Computed values

| Formula | Symmetry | Case | Theory | Remark | Result |
|---|---|---|---|---|---|
| monoclinic SrCuSi2 | P21/m | - | DFT-r2SCAN | - | volume-normalised absorption cross-section of a small spherical particle in water over 400–700 nm 15 μm²/μm³; volume-normalised absorption cross-section of a small spherical particle in water over 700–1350 nm 6.9 μm²/μm³ |
| tetragonal Hg3BeS4 | I-42m | - | DFT-r2SCAN | - | mh (∥ ab) 0.75 m0; hole eff. mass (c direction) 0.67 m0 |
| tetragonal Cd9O2S7 | P-4m2 | - | r2SCAN+rVV10 | - | incompressibility 71 GPa |
| tetragonal Pd4Pt | I4/m | - | DFT-r2SCAN | - | density of states at the Fermi level with spin-orbit coupling 1.59 per eV per atom |
| Eu0.167Bi1.833Te3 | R-3m | random solid solution | r2SCAN+rVV10 | - | heat of mixing -1.8 meV atom⁻¹; regular-solution interaction parameter -0.058 eV per shared site; crystal density 7.51 g cm⁻³; excess volume relative to Vegard's law -0.4 % |
| monoclinic MnC6N2H4Br2 | P21 | - | r2SCAN+rVV10 | without LO-TO splitting | highest Γ-point phonon frequency 3199 1/cm |
| tetragonal Ba3Sn2 | P43212 | - | HSE06 with spin–orbit coupling | - | σ/τ at zero doping and T = 600 K 0.010 ×10¹⁸ per Ω m s; σ/τ at zero doping and T = 900 K 0.14 ×10¹⁸ per Ω m s |
| Mg14AlSb | P-6m2 | - | DFT-r2SCAN | - | intraband plasma frequency 4.61 eV; r.m.s. Fermi speed 7.44 ×10⁵ m/s; electrical resistivity times electron MFP 18.2 ×10⁻¹⁶ Ω m²; smallest principal plasma frequency 4.42 eV; largest principal value of ωp 4.98 eV; ρ0λ along the best axis 16.4 ×10⁻¹⁶ Ω m² |
| trigonal TlRuTeO6 | P312 | - | r2SCAN shifted to the HSE06 gap | - | refractive index for 589 nm light polarised normal to the c axis 2.72; nc(589 nm) 2.83 |
| triclinic CaGe2O5 | - | Na-for-Ge substitution (site 1 of 3), 1-in-8 replacement | DFT-r2SCAN | - | energy of substitution 6.59 eV |
| C5H7CdCl2N3O3 | P-1 | - | r2SCAN+rVV10 | - | theoretical band gap 2.44 eV |
| MgLuAlO4 | Imma | - | DFT-r2SCAN | - | ε(0) 12.1 |
| trigonal CsScMnI6 | P312 | - | PBEsol+SOC | - | magnetization M 0.56 Bohr magnetons per atom |
| Ba2CoInO5 | P21 | - | r2SCAN+U | - | separation of the two highest valence bands in the VBM spin channel 0.00 eV |
| monoclinic Zn2TeSe | Cm | Eu-for-Zn substitution, 2a site, fractional coordinates 0.75, 0, 0.22, growth limit where the defect forms most readily | r2SCAN+rVV10 with HSE06 band edges | further charges may be stable | formation energy (charge 0, Fermi level at VBM) 1.52 eV |
| Ca3Zn4Si4 | Immm | (100) surface, ending in Ca3Zn4Si4 over Ca3Zn4Si4 | DFT-r2SCAN | - | Ca surface-atom displacement along the outward normal, referenced to the slab center -0.05 angstrom; Zn surface-atom displacement along the outward normal, referenced to the slab center -0.04 angstrom |
| Cu2PO4 | P-1 | - | DFT-r2SCAN | - | elastic stiffness constant C45 -7.5 GPa; elastic stiffness constant C46 1.4 GPa; elastic stiffness constant C56 0.3 GPa |
| orthorhombic MnIrZn4 | Cmcm | 193Ir Mössbauer spectrum | DFT-r2SCAN | - | Ir isomer shift relative to Ir metal -0.69 mm/s |
| BaSr2Ga | P4/mmm | - | MACE-MPA-0 (machine-learned potential) | - | formation energy -0.18 eV/atom |
| monoclinic SrCa2CoF8 | P2/m | - | r2SCAN+U | - | mean combined spin moment of each Co atom and the polarization it induces 3 μB |
| cubic Ag3AuSeS | I213 | small electron polaron | DFT-r2SCAN | no self-trapped carrier was found | trapping energy 0.00 eV |
| tetragonal SrPdPtGa2 | P4/nmm | - | DFT-r2SCAN | - | reflectivity at 450 nm 54 %; reflectivity at 550 nm 65 %; reflectivity at 633 nm 66 %; reflectivity at 650 nm 66 % |
| rhombohedral CoTi3Se6 | R-3 | - | DFT-HSE06 | - | theoretical Eg (direct) 0.59 eV |
| triclinic YIn2ScO6 | P1 | - | DFT-PBEsol | doubtful | mh* (harmonic average over directions) 3.261 m0 |
| Fd-3m Si(110)/Pnma YScO3(110), fit 4 | - | - | r2SCAN+rVV10 with HSE06 band edges | - | valence band offset of Si with respect to YScO3 2.80 eV; conduction band offset of Si with respect to YScO3 -2.38 eV |
| tetragonal IrGa3 | P42/mnm | - | DFT-r2SCAN | - | rate of change of the band gap with pressure 9.0 meV/GPa; theoretical band-gap deformation potential dE_g/d ln V -1.06 eV; theoretical logarithmic volume derivative of the minimum direct bandgap -1.06 eV; bulk modulus B 118 GPa |
| D019 WIr3 | - | - | HISS | - | theoretical band gap 0.00 eV |
| monoclinic Y2CoReCSi2 | Cm | lattice parameters set to Y2CoMnCSi2 values | DFT-r2SCAN | - | theoretical band gap 0.00 eV |
| Ni3Pt | C2/m | - | DFT-HSE06 | - | theoretical band gap 0.00 eV |
| ScV3O9 | C2/c | - | derived from HSE06, and from the study of self-trapping (r2SCAN, with the carrier's self-interaction removed), with any spin-orbit correction | - | theoretical conduction band minimum relative to the small hole polaron level, with any spin-orbit correction to Eg 2.63 eV |
| MnTh2N3 | Immm | - | DFT-r2SCAN | - | mean atoms-in-molecules (AIM) basin volume for Mn 11.8 Å3; mean atoms-in-molecules (AIM) basin volume for Th 18.6 Å3; mean atoms-in-molecules (AIM) basin volume for N 12.5 Å3 |
| tetragonal SnCd2S2Se | I4mm | - | MACE-MPA-0 (machine-learned potential) | - | incompressibility 53 GPa |